First-principles data

Ti3Cu3O (Fd-3m) | r²SCAN | heat capacity Cp at 300 K: 161.7 J/(mol K) | mass-specific heat capacity at 300 K: 0.461 kJ/(kg K) | electronic heat capacity: 3.5 J/(mol K)
full-Heusler Co2FeAl | r²SCAN | heat capacity Cp at 300 K: 89.6 J/(mol K) | mass-specific heat capacity at 300 K: 0.447 kJ/(kg K) | electronic heat capacity: 0.8 J/(mol K)
rhombohedral ordered Zr0.5Ti0.5N (No. 166) | r²SCAN | heat capacity Cp at 300 K: 39.8 J/(mol K) | mass-specific heat capacity at 300 K: 0.477 kJ/(kg K) | electronic heat capacity: 0.6 J/(mol K)
Mn (I-43m) | r²SCAN | heat capacity Cp at 300 K: 24.5 J/(mol K) | mass-specific heat capacity at 300 K: 0.446 kJ/(kg K) | electronic heat capacity: 0.6 J/(mol K); vs observed: heat capacity 26.3 J/(mol K) (α)